We ran r2SCAN+U on Na2PbNiO4 (C2/c) and found that its conventional cell volume is 377.3 Å³, its number of atoms in the cell is 32 and its volume per atom is 11.79 Å³.

When trigonal KNiGaF$_{6}$ (#149) is calculated with PBEsol+U, the conventional cell volume (Z = 1) is 132.8 Å³.

We ran PBEsol on trigonal ordered In$_{0.5}$Ga$_{0.5}$P (#156) and found that its conventional cell volume is 274.8 Å³, its number of atoms in the cell is 12 and its volume per atom is 22.90 Å³.

When monoclinic Lu$_{2}$ScSn$_{3}$O$_{6}$ (#12) is calculated with r2SCAN, the conventional cell volume (Z = 2) is 383.0 Å³.